{"formula": "Rb2MnCl5", "sg": "P4/mmm", "xc": "r2SCAN linear response, mean field", "mean-field Néel temperature by linear response [K]": 227}
{"formula": "monoclinic Cs₂Cd₂O₃", "sg": "C2/m, No. 12", "xc": "PBEsol, harmonic", "lowest optical phonon at Γ (negative if imaginary) by PBEsol [cm⁻¹]": 43, "highest phonon at Γ without the LO shift by PBEsol [cm⁻¹]": 551, "lowest phonon among the waves that double the cell (negative if imaginary) by PBEsol [cm⁻¹]": -17, "most imaginary phonon (negative, or 0 if there is none) by PBEsol [cm⁻¹]": -17, "top of the phonon spectrum by PBEsol [cm⁻¹]": 581}
{"formula": "cubic TiFeAs", "sg": "F4̄3m, No. 216", "xc": "DFT-r2SCAN", "density [g/cm³]": 6.47, "cohesive energy [eV/atom]": 4.58, "states at Fermi level [per eV per atom]": 0.359}
{"formula": "tetragonal Zr₄PbBi", "sg": "I4mm, No. 107", "xc": "DFT-r2SCAN", "volume [Å³ per atom]": 24}
{"formula": "monoclinic platinum triiodide", "sg": "C2/c, No. 15", "xc": "r2SCAN+rVV10", "volume [Å³ per atom]": 33}
{"formula": "rock-salt cesium fluoride", "xc": "DFT (LDA)", "shear modulus (Hill average) [GPa]": 12.32, "Young's modulus (Hill average) [GPa]": 33.02, "elastic constant C11 [GPa]": 69.29, "elastic constant C12 [GPa]": 16.96, "elastic constant C44 [GPa]": 7.04, "experiment": "shear modulus = 9.61 GPa (NaCl structure, polycrystal, 298 K, Voigt-Reuss-Hill average of single-crystal constants, from single-crystal elastic constants), Young's modulus = 25.41 GPa (NaCl structure, polycrystal, 298 K, Voigt-Reuss-Hill average of single-crystal constants, from single-crystal elastic constants), C11 = 44.06 GPa (NaCl structure), C12 = 12.45 GPa (300 K), C44 = 7.58 GPa (rocksalt)"}
{"formula": "hexagonal SrAuP", "sg": "P6₃/mmc, No. 194", "xc": "HSEsol", "volume [Å³ per atom]": 22}
{"formula": "Li2Th3P4", "sg": "R-3m", "xc": "r2SCAN+rVV10", "density [g/cm³]": 6.83, "energy above competing phases [meV/atom]": 11, "cohesive energy [eV/atom]": 5.52, "states at Fermi level [per eV per atom]": 0.37}
{"formula": "monoclinic TlYO₂(NO₃)₂ (010) surface", "sg": "P2/c, No. 13", "xc": "r2SCAN+rVV10", "surface semilocal ionisation energy [eV]": 8.46, "surface semilocal electron affinity [eV]": 6.49}
{"formula": "HgCdSb2", "sg": "P212121", "xc": "DFT-r2SCAN", "density [g/cm³]": 7.76, "energy above competing phases [meV/atom]": 13, "cohesive energy [eV/atom]": 1.70}
{"formula": "trigonal CaCuInP₂", "sg": "P3m1, No. 156", "xc": "DFT-HSE06", "formation energy [eV per atom]": -0.7}
{"formula": "tetragonal K₂ReI₂Cl₄", "sg": "I4/m, No. 87", "xc": "r2SCAN+rVV10", "formation energy [eV per atom]": -1.3}